When CrP2 (space group P-6m2) is calculated with HSE06, the formation energy from the elements is -0.05 eV atom⁻¹. We ran r²SCAN on InBa2TeO6 (space group Fm-3m) and found that its number of 5p electrons per barium atom in filled states is 5.9, its centroid of the occupied Ba 5p PDOS (EF = 0) is -13.45 eV, its number of 5s electrons per indium atom in filled states is 0.6, its centroid of the occupied In 5s PDOS (EF = 0) is -6.74 eV, its number of 5p electrons per indium atom in filled states is 0.7 and its centroid of the occupied In 5p PDOS (EF = 0) is -6.04 eV. When Ir2YMg2 (space group I4/mmm) is calculated with PBEsol, the formation energy from the elements is -0.34 eV atom⁻¹. When Mn2Tl3LiCl8 (space group P-3m1) is calculated with r2SCAN+U+rVV10, the max. atomic-sphere spin moment ms is 4.27 Bohr magnetons. We ran r²SCAN on Sn2In3PdSr3 (space group P-62m) and found that its optical dielectric constant (real part, 633 nm) is -6.7 and its absorptive part ε2 of the complex permittivity for 633 nm light is 21. We ran r2SCAN+rVV10 shifted to the HSE06 gap on ordered Hg0.5Cd0.5S (space group I-42d) and found that its calculated absorption onset energy minus bandgap is 0.02 eV, its direct absorption onset at α = 10 μm⁻¹ is 2.49 eV, its direct-transition absorption coefficient α(589 nm) is 7.7 per μm and its photovoltaic efficiency limit of a 0.5 μm film from direct optical transitions is 32.1 %. We ran HSE06 on a random alloy of In4.5Ga2.5Te10 (space group R32) and found that its calculated Eg^SOC is 1.67 eV, its calculated minimum direct band gap is 1.77 eV and its calculated band-gap bowing is 0.00 eV. When P-3m1 CaCd2P2(0001) on P63/mmc SrIn2P2(0001) is calculated with r2SCAN+rVV10 with HSE06 band edges, the barrier height for holes going from CaCd2P2 to SrIn2P2 is -0.281 eV and the barrier height for electrons going from SrIn2P2 to CaCd2P2 is 0.335 eV. When MgBa2Te3 (space group Pnma) is calculated with HSE06, the calculated minimum direct band gap is 2.24 eV. We ran r²SCAN on PtS (space group P4_2/m) (300 K) and found that its frequency at 50% cumulative lattice thermal conductivity for 100 nm grains is 88 cm^-1 and its frequency at 90% cumulative lattice thermal conductivity for 100 nm grains is 139 cm^-1. We ran r²SCAN on RuNiY2 (space group Fm-3m) and found that its Y–Ni nearest-neighbor distance is 2.93 Å and its Y–Ru nearest-neighbor distance is 2.93 Å. When Sc4PbC2S (space group P-6m2) is calculated with r²SCAN, the hyperbolic spectral bandwidth Δ(ħω) is 0.40 eV and the ⟨ε2^inter⟩ (800–2500 nm) is 5.3. We ran r²SCAN on GaCu2AgSe4 (space group Pmn2_1) and found that its formation energy from the elements is -0.33 eV atom⁻¹. When PaCeN2Te (space group I4mm) is calculated with r²SCAN, the average volume of cerium atoms by Bader partitioning is 19.4 Å^3, the average volume of protactinium atoms by Bader partitioning is 18.9 Å^3, the average volume of nitrogen atoms by Bader partitioning is 13.1 Å^3 and the average volume of tellurium atoms by Bader partitioning is 38.4 Å^3. When In2Pt3NiY2 (space group P3m1) is calculated with r²SCAN, the optical dielectric constant (real part, 633 nm) is -6.6 and the absorptive part ε2 of the complex permittivity for 633 nm light is 14. When NbZr3N3 (space group Cmcm) is calculated with r²SCAN, the Fermi-level density of states is 0.48 per eV per atom. We ran r2SCAN+rVV10 shifted to the HSE06 gap on C5H5Cl2Ru (space group C2/c) and found that its calculated absorption onset energy minus bandgap is 0.01 eV, its direct absorption onset at α = 10 μm⁻¹ is 3.35 eV, its direct-transition absorption coefficient α(589 nm) is 0.00 per μm and its photovoltaic efficiency limit of a 0.5 μm film from direct optical transitions is 11.4 %. We ran r²SCAN on SnGaInZnN4 (space group Pm) and found that its lowest zone-center optical phonon frequency (negative if imaginary) is 100.7 cm^-1. When Ca3Sr3As4P2 (space group P-62m) is calculated with PBEsol, the formation energy from the elements is -1.09 eV atom⁻¹. When CuBaO2 (space group Cmcm) is calculated with r2SCAN+U, the volumetric mass density is 5.37 g cm⁻³ and the energy relative to competing phases is 33 meV atom⁻¹. When BeRb4P2 (space group R-3m) is calculated with r²SCAN, the lowest zone-center optical phonon frequency (negative if imaginary) is 40.61 cm^-1, the direction-averaged lattice contribution to the thermal conductivity at room temperature is 0.912 W/m-K, the basal-plane (⊥ c) lattice thermal conductivity at room temperature is 0.935 W/m-K, the lattice contribution to the c-axis thermal conductivity at room temperature is 0.868 W/m-K and the direction-averaged lattice contribution to the thermal conductivity at room temperature with every element isotopically pure is 0.914 W/m-K. When KHf2N3 (space group P-3m1) is calculated with PET-OMAD-S (machine-learned potential), the C44 is 44.47 GPa, the isotropic Poisson ratio (VRH) is 0.263, the polycrystalline longitudinal sound velocity is 5.246 km s⁻¹, the vt (polycrystal) is 2.974 km s⁻¹ and the θD from elastic constants is 413.0 K. When Ga4Mn3AcO12 (space group Im-3) is calculated with r2SCAN+U, the number of 3d electrons per manganese atom in filled states is 4.9, the DOS-weighted average of E − E_VBM over occupied Mn 3d states is -2.96 eV, the number of 4s electrons per gallium atom in filled states is 0.5, the DOS-weighted average of E − E_VBM over occupied Ga 4s states is -5.86 eV, the number of 4p electrons per gallium atom in filled states is 0.7 and the DOS-weighted average of E − E_VBM over occupied Ga 4p states is -3.72 eV. When Ti2Zn2Al (space group Cmmm) is calculated with r²SCAN, the average volume per atom is 15.4 A^3/atom.